Computed values

V₅O₁₂P₂ (P1, triclinic); DFT (r2SCAN); cell volume V (19 atoms): 195.1 Å³
hexagonal Mn₅Si₃; DFT (r2SCAN); unit cell volume (16 atoms): 202.2 Å³
AlIrTa (I4mm, tetragonal); rev-vdW-DF2; volume of the conventional unit cell (Z = 2): 91.83 Å³
Sb₂S₂Se (R3̄m, rhombohedral); DFT (LDA) (remark: doubtful: it relaxed to a cell whose proportions differ from the given one's by over 8%); unit cell volume (hexagonal axes, 15 atoms): 359.1 Å³; volume per atom: 23.94 Å³
ScMoO4 (Pbcn); PBE0; unit cell volume: 274.3 Å³; number of formula units Z: 4
WHfO₅ (Pm, monoclinic); PET-OMat-S (machine-learned potential); unit cell volume: 99.89 Å³; number of atoms in the cell: 7; volume per atom: 14.27 Å³
SnPb₃Te₄ (C2/m, monoclinic); HISS; unit cell volume (Z = 2): 539.6 Å³
Co2TaAl3 (Cmmm); HISS; cell volume V (Z = 2): 158.0 Å³
Li4Fe4S4TeSe3 (P3m1); DFT (LDA); unit cell volume: 277.6 Å³; number of atoms in the cell: 16; volume per atom: 17.35 Å³
NiMo₂ (I4/mmm, tetragonal); DFT (r2SCAN); volume of the unit cell (Z = 2): 83.16 Å³
Mo₅Nb₂ (R3̄m, rhombohedral); AM05; conventional cell volume (hexagonal axes): 332.1 Å³; number of formula units Z: 3
CuRhCa₃ (Pmmn, orthorhombic); DFT-PBEsol; cell volume (Z = 2): 244.1 Å³
Heusler AlRh₂Mn; LAK; volume of the conventional unit cell (Z = 4): 226.9 Å³
Ga₂AuAg₃Ti₂ (P4mm, tetragonal); DFT-PBEsol; unit-cell volume (8 atoms): 131.6 Å³
SnAu₃ (Fm3̄m, cubic); DFT (r2SCAN); unit cell volume (Z = 4): 311.7 Å³; volume per atom: 19.48 Å³
MnNb3Se6 (P6322); r2SCAN+rVV10; unit cell volume: 412.4 Å³; number of formula units Z: 2